Computed values

Q: What does r2SCAN give for O<sub>2</sub>PSc<sub>3</sub> (space group No. 15)?
A: The mean bond length between the O site and its 6 nearest neighbours is 2.350 Å.